We ran LDA on BaPbRuGe2 [I4mm, tetragonal] and found that its conventional cell volume (Z = 2) is 226.9 Å³.
We ran GGA-PBE on AgInCr2O8 [I-4, tetragonal] (remark: doubtful) and found that its volume of the unit cell is 286.2 Å³ and its number of formula units Z is 2.
When TiMo2 [P-3m1, trigonal] is calculated with r²SCAN, the unit-cell volume is 47.16 Å³ and the number of atoms in the cell is 3.
We ran LDA on Ti2SiGe [C2/m] and found that its volume of the unit cell is 116.2 Å³ and its number of formula units Z is 2.
We ran N12 on MgFeRh4Al2 [P4/mmm, tetragonal] and found that its volume of the unit cell is 107.3 Å³ and its number of formula units Z is 1.
We ran rev-vdW-DF2 on HfSbTe4 [C2] and found that its cell volume V is 1523 Å³ and its number of atoms in the cell is 48.
When Sn2BiSbTe5 [Cmc21, orthorhombic] is calculated with r²SCAN, the conventional cell volume is 1346 Å³ and the number of formula units Z is 4.
We ran r²SCAN on La4Si3 [I4/mmm, tetragonal] and found that its cell volume V (Z = 2) is 468.6 Å³.